DFT results

Crystal, Space group, System, Theory, Remark, Result, experiment
Pr4As3, No. 220, -, r2SCAN+rVV10, -, E_hull 33 meV per atom; total DOS at the Fermi energy 0.96 per eV per atom; unrenormalised electronic heat capacity coefficient 15.82 mJ/(mol K²); ρ_calc 7.03 g/cm³, "density = 7.196 g/cm³ (anti-Th3P4 type, X-ray diffraction)"
Bi2In2Se5, P-3m1, -, r2SCAN+rVV10, -, E_hull 59 meV per atom; cohesive energy Ec 3.14 eV/atom; total DOS at the Fermi energy 0.16 per eV per atom; unrenormalised electronic heat capacity coefficient 3.42 mJ/(mol K²); ρ_calc 7.09 g/cm³; formation energy with SOC -0.436 eV/atom, -
TaNi2Ru, No. 139, -, DFT (r2SCAN), -, E_hull 50 meV per atom; cohesive energy Ec 6.16 eV/atom; total DOS at the Fermi energy 0.41 per eV per atom; unrenormalised electronic heat capacity coefficient 3.92 mJ/(mol K²); ρ_calc 12.8 g/cm³; formation energy with SOC -0.275 eV/atom, -
Mg8PdSi2, No. 12, -, DFT (r2SCAN), -, E_hull 93 meV per atom; cohesive energy Ec 2.64 eV/atom; total DOS at the Fermi energy 0.21 per eV per atom; unrenormalised electronic heat capacity coefficient 5.5 mJ/(mol K²); ρ_calc 2.77 g/cm³, -
a-GeAsTe (atomic ratio Ge:As:Te = 38:23:39), -, -, r2SCAN+rVV10, a learned potential made the glass, vibrational entropy at 300 K 5.15 k_B per atom; vibrational zero-point energy 23.7 meV per atom, -
Os3RuSe8, No. 148, -, DFT (PBEsol), -, αV/3 (300 K) 6.394 ×10⁻⁶ K⁻¹; Grüneisen parameter at 300 K 1.543; heat capacity Cp at 300 K 278.4 J/(mol K); S at 298.15 K 334.3 J/(mol K), -
Sc4MgC2Te, P-6m2, -, DFT (r2SCAN), -, E_hull 47 meV per atom; cohesive energy Ec 5.12 eV/atom; total DOS at the Fermi energy 0.31 per eV per atom; unrenormalised electronic heat capacity coefficient 5.76 mJ/(mol K²); ρ_calc 3.89 g/cm³; formation energy with SOC -0.699 eV/atom, -
CoTi2Se4, No. 12, "(110) slab, thickness t = 10.0 Å", PBEsol+DMFT, -, Sommerfeld parameter γ 37.156 mJ/(mol K²), -